{"compound": "tetragonal NbVO4", "space_group": "I4_1md", "system": "V 2p core electrons, reference: vanadium, in space group 229", "method": "r2SCAN", "initial-state core-level shift [eV]": 0.54}
{"compound": "Ca3Cu2O5", "space_group": "Immm", "system": "Cu 2p core level, reference: copper, in space group 225", "method": "r2SCAN", "remark": "Divalent Cu's line probably comes out about 2 eV too low, so even the shift's sign may be wrong", "initial-state core-level shift [eV]": 0.10}
{"compound": "La4Ga6O15", "space_group": "Ima2", "system": "La 3d core level, reference: fcc lanthanum, in space group 225", "method": "r2SCAN", "initial-state core-level shift [eV]": -2.89}